At the GGA-PBEsol level, orthorhombic sodium tetrafluoroborate shows a volume of the unit cell of 288.9 Å³ and a number of formula units Z of 4.
According to r²SCAN+SOC, the Th-Pt compound ThPt3 in Pm-3m has a volume of the unit cell of 74.68 Å³ and a number of formula units Z of 1.
According to GGA-PBE, CuInGeS4 in I-4 has a volume of the unit cell of 324.1 Å³ and a number of atoms in the cell of 14.
At the LDA level, Al2PSb in R3m shows a volume of the unit cell (hexagonal axes) of 287.7 Å³ and a number of atoms in the cell of 12.
At the r²SCAN level, K4Mg3F10 in I4/mmm shows a volume of the unit cell of 458.3 Å³, a number of formula units Z of 2 and a volume per atom of 13.48 Å³.
According to AM05, cubic perovskite CaHfO3 in Pm-3m has a volume of the unit cell (Z = 1) of 67.65 Å³ and a volume per atom of 13.53 Å³.
According to r²SCAN, B3H10Na3 in Pm has a volume of the unit cell (Z = 1) of 174.4 Å³.
At the r²SCAN+rVV10 level, BBa2H7 in P3m1 shows a volume of the unit cell of 128.5 Å³, a number of formula units Z of 1 and a volume per atom of 12.85 Å³.
According to r²SCAN, the tungsten molybdenum nitride W2MoN5 in P31m has a volume of the unit cell (48 atoms) of 502.6 Å³.
At the r²SCAN+rVV10 level, AcBa2Cl2LaO4 in Amm2 shows a volume of the unit cell (20 atoms) of 459.5 Å³.
According to PBE+U, GeLi2O4V in Pmn2_1 has a volume of the unit cell of 180.8 Å³ and a number of atoms in the cell of 16.
At the r²SCAN level, delafossite AgLuO2 shows a volume of the unit cell (hexagonal axes) of 188.6 Å³ and a number of formula units Z of 3.
According to MS-PBEl, the magnesium hafnium antimonide MgHfSb in Fmmm has a volume of the unit cell (Z = 8) of 550.0 Å³ and a volume per atom of 22.92 Å³.
At the GGA-PBE level, CdHg2MgSTe3 in Pm shows a volume of the unit cell of 266.5 Å³, a number of formula units Z of 1 and a volume per atom of 33.31 Å³.
At the LDA level, the Sn-Zn compound SnZn3 in Pm-3m shows a volume of the unit cell of 66.55 Å³ and a number of atoms in the cell of 4.
According to HSEsol, YAgSe2 in P-3m1 has a volume of the unit cell (Z = 1) of 93.08 Å³.